Simulation summary

Q: What does PET-OMat-S+D3(BJ) (machine-learned potential) give for zinc-blende ZnSe?
A: The volume of the conventional unit cell (Z = 4) is 181.4 Å³.

Task: estimate the r²SCAN+rVV10 result for NaIBr3 in P-1.
Answer: cell volume (10 atoms) 324.7 Å³

Task: estimate the r²SCAN result for half-Heusler ScPdBi.
Answer: conventional cell volume (Z = 4) 271.9 Å³

Q: What does r²SCAN give for tetragonal PdNiGe in P4/nmm?
A: The cell volume (Z = 2) is 80.96 Å³ and the volume per atom is 13.49 Å³.

Q: What does r²SCAN+rVV10 give for tetragonal MoOCl4 in I4?
A: The unit cell volume (Z = 2) is 273.6 Å³ and the volume per atom is 22.80 Å³.

Task: estimate the PET-OMat-S (machine-learned potential) result for trigonal HfWCrC3 in P3m1.
Answer: unit cell volume 63.05 Å³, number of atoms in the cell 6 and volume per atom 10.51 Å³

Q: What does PBE+U give for triclinic Rb4MnO4 in P-1?
A: The unit cell volume is 395.1 Å³ and the number of formula units Z is 2.

Task: estimate the r²SCAN+U result for ZnMn3O7 in R-3.
Answer: cell volume (hexagonal axes) 705.5 Å³ and number of formula units Z 6

Task: estimate the HSE result for Cu2SnS3 in Cmc21.
Answer: cell volume (24 atoms) 489.2 Å³

Q: What does r²SCAN give for body-centered cubic Sn?
A: The unit cell volume (2 atoms) is 53.66 Å³.

Task: estimate the SCAN+rVV10 result for B20 NiSi in P213.
Answer: unit cell volume (Z = 4) 87.71 Å³

Q: What does r²SCAN give for Sr2P2O7 in Pnma?
A: The unit-cell volume is 635.4 Å³, the number of formula units Z is 4 and the volume per atom is 14.44 Å³.

Q: What does GGA-PBEsol give for tetragonal BaTi2Sb2S in P4/mmm?
A: The unit cell volume (6 atoms) is 141.9 Å³ and the volume per atom is 23.65 Å³.

Task: estimate the GGA-PBEsol result for rhombohedral Al4GaPAs4 in R3m.
Answer: conventional cell volume (hexagonal axes) 669.1 Å³ and number of formula units Z 3

Task: estimate the SevenNet-0 (machine-learned potential) result for tetragonal PtAgIr6 in P4/mmm.
Answer: conventional cell volume (Z = 1) 119.9 Å³

Q: What does r²SCAN give for Co6AlGe in P4/mmm?
A: The unit cell volume is 90.40 Å³ and the number of formula units Z is 1.